formula & symmetry & functional & remark & result \\
\hline
Pt2Te2ClF3 & P1, #1 & LDA & - & unit cell volume 149.3 Å³; number of atoms in the cell 8 \\
ZrHfO4 & Pmmn & LDA & - & conventional cell volume (12 atoms) 127.6 Å³ \\
InGaNSb & P3m1, #156 & SevenNet-0 (machine-learned potential) & doubtful: it relaxed to a cell whose proportions differ from the given one's by over 8% & conventional cell volume 167.3 Å³; number of atoms in the cell 8; volume per atom 20.91 Å³ \\
HfZr2NiSi4 & Pm, #6 & GGA-PBEsol & - & unit cell volume 129.2 Å³; number of formula units Z 1; volume per atom 16.15 Å³ \\
FeCo2NiPd4 & Pm, #6 & GGA-PBEsol & - & unit-cell volume (8 atoms) 102.6 Å³; volume per atom 12.82 Å³ \\
HfZr2TiS4O4 & C2, #5 & HSE06 & - & cell volume V 434.3 Å³; number of formula units Z 2 \\
B2 ZrIr & - & r²SCAN & - & volume of the conventional unit cell (Z = 1) 35.70 Å³ \\
Si2GeSn & P-4m2, #115 & LDA & - & cell volume V 94.03 Å³; number of formula units Z 1 \\
Li2NiSc2O5 & R3m, #160 & r²SCAN & - & cell volume V (hexagonal axes) 299.7 Å³; number of formula units Z 3 \\
Na2PdO2 & Immm & r²SCAN+rVV10 & - & cell volume (Z = 2) 125.7 Å³ \\
LiGeTaO5 & C2/c, #15 & PET-OMat-S (machine-learned potential) & - & cell volume V (Z = 4) 414.2 Å³ \\
AuCu3-type YSn3 & - & GGA-PBEsol & - & volume of the conventional unit cell (4 atoms) 100.2 Å³ \\
RaMg2As2 & P-3m1, #164 & r²SCAN & - & volume of the conventional unit cell 140.8 Å³; number of formula units Z 1 \\
LiAg3TiSe4 & P-43m, #215 & SevenNet-0+D3(BJ) (machine-learned potential) & - & unit cell volume 224.2 Å³; number of atoms in the cell 9 \\
KNaSbH & P3m1, #156 & vdW-DF2 & - & volume of the conventional unit cell (Z = 1) 123.4 Å³; volume per atom 30.84 Å³ \\
Ba2GaSe4 & P21/c, #14 & B3LYP & - & volume of the unit cell (Z = 8) 1855 Å³ \\
Pt5P5HS5Cl2 & Cc, #9 & r²SCAN & - & cell volume (72 atoms) 1490 Å³; volume per atom 20.69 Å³ \\
LaPdAl5 & P4/mmm, #123 & BLYP & - & conventional cell volume (Z = 1) 149.6 Å³; volume per atom 21.37 Å³ \\
CaMgPH & P63mc & r²SCAN & - & cell volume (8 atoms) 149.2 Å³; volume per atom 18.65 Å³ \\
Bi4SbO4I & C2/m, #12 & LDA & - & unit cell volume (Z = 2) 404.8 Å³ \\
Mg3Sc4Al & P4/mmm, #123 & MACE-MPA-0 (machine-learned potential) & - & unit cell volume (Z = 1) 177.4 Å³ \\
YNi2B2C & I4/mmm, #139 & GGA-PBE & - & volume of the unit cell (Z = 2) 130.8 Å³ \\
Bi2C3N6 & R-3c, #167 & GGA-PBEsol & - & unit cell volume (hexagonal axes) 1174 Å³; number of atoms in the cell 66; volume per atom 17.78 Å³ \\
HgZn4Se3Te2 & Imm2, #44 & Stillinger-Weber (force field) & - & unit cell volume 519.3 Å³; number of atoms in the cell 20; volume per atom 25.97 Å³ \\